- tetragonal Na2LiPSe4 (I-4, no. 82): r2SCAN meta-GGA lowest zone-centre optic mode frequency (negative when imaginary) 45.43 cm^-1, mean clamped-ion dielectric constant 4.589, directionally averaged long-wavelength refractive index 2.142
- Fe4Ir (I4/m), +1% uniaxial strain along [110]: GGA-PBEsol lowest zone-centre optic mode frequency (negative when imaginary) 165.6 cm^-1
- hexagonal ZrTiSi (P-62m, no. 189): GGA-PBEsol lowest zone-centre optic mode frequency (negative when imaginary) 163.3 cm^-1, 300 K lattice-scattering resistivity in the basal plane 75.44 uOhm cm, phonon contribution to the c-axis resistivity at 300 K 17.90 uOhm cm, electron-phonon coupling parameter 0.210, electron mean free path λ (300 K) 6.662 nm
- scheelite zirconium germanate, +1.6% biaxial strain in the (100) plane, other dimensions held: rigid-ion Morse (force field) lowest zone-centre optic mode frequency (negative when imaginary) 154.2 cm^-1
- orthorhombic Sn4GeSi3 (Pmm2, no. 25): PET-OMat-S (machine-learned potential) lowest zone-centre optic mode frequency (negative when imaginary) 46.52 cm^-1
- tetragonal CrSn2 (I4/mmm, no. 139): HSE06 hybrid DFT lowest zone-centre optic mode frequency (negative when imaginary) 135.8 cm^-1
- trigonal Mg4Bi (P-3m1, no. 164): PET-OMat-S (machine-learned potential) lowest zone-centre optic mode frequency (negative when imaginary) 42.64 cm^-1
- MnP-type PdSi (Pnma): PET-OMat-S (machine-learned potential) lowest zone-centre optic mode frequency (negative when imaginary) 81.82 cm^-1
- tetragonal Ag2ZnPbS4 (I-4, no. 82): PET-OMat-S (machine-learned potential) lowest zone-centre optic mode frequency (negative when imaginary) 33.83 cm^-1
- tetragonal SrCu2O2 (I41/amd, no. 141), -1.6% uniaxial strain along [110]: r2SCAN+D4 lowest zone-centre optic mode frequency (negative when imaginary) 54.36 cm^-1, directionally averaged long-wavelength refractive index 2.371
- SrZn5 (P6/mmm): r2SCAN meta-GGA lowest zone-centre optic mode frequency (negative when imaginary) 57.48 cm^-1
- rhombohedral Pb3Sn2SeTe4 (R-3m, no. 166), +1.6% biaxial strain in the (11-20) plane, other dimensions held: PET-OMat-S (machine-learned potential) lowest zone-centre optic mode frequency (negative when imaginary) -39.90 cm^-1